Computed values

When TaVIr₆ (space group P-6m2) is calculated with DFT-r2SCAN, the calculated energy band gap is 0.00 eV.
We ran DFT-HSE06 on Cu₂GaBSe₄ (space group I-4) and found that its calculated energy band gap is 2.14 eV.
We ran DFT-HSE06 on C₉H₆Cd₂Cl₃N₇ (space group P2₁) and found that its calculated energy band gap is 4.26 eV.
When Pb₄TiO₁₀ (space group P-1) (start: HSE06) is calculated with GW (G0W0 from HSE06), the calculated energy band gap is 1.61 eV.
We ran DFT-r2SCAN on Sc₄SbPTe₂ (space group P2/m) and found that its calculated energy band gap is 0.00 eV.
We ran r²SCAN+U on quadruple perovskite PrCu₃Mn₄O₁₂ (space group Im-3) (remark: 4f levels left out) and found that its calculated energy band gap is 0.00 eV.
When C10H8MnN6O4S2 (space group P-1) is calculated with r²SCAN+rVV10, the calculated energy band gap is 1.04 eV.
We ran DFT-HSE06 on Ni₂AsS₂ (space group P6₃/mmc) and found that its calculated energy band gap is 0.00 eV.
When TeBr3 (space group Cm) is calculated with LC-ωPBE, the calculated energy band gap is 7.31 eV.
When TiNi₅ (space group F-43m) is calculated with DFT-HSE06, the calculated energy band gap is 0.00 eV.
When BaMg₃Sn₃ (space group P2₁/m) is calculated with DFT-r2SCAN, the calculated energy band gap is 0.00 eV.
We ran DFT-HSE06 on BaSrScNbO₆ (space group Cm) and found that its calculated energy band gap is 4.39 eV.
We ran DFT-r2SCAN on Rb₃Na₂MgF₉ (space group P-3m1) and found that its calculated energy band gap is 0.00 eV.
We ran r²SCAN0 on SnZnSe2 (space group R3m) (on the lattice of SnZnS2) and found that its calculated energy band gap is 1.47 eV.
When RbCu(SeO₄)₂ (space group C2/m) is calculated with DFT-HSE06, the calculated energy band gap is 2.04 eV.
We ran HISS on SrMgZn (space group P4/nmm) and found that its calculated energy band gap is 0.00 eV.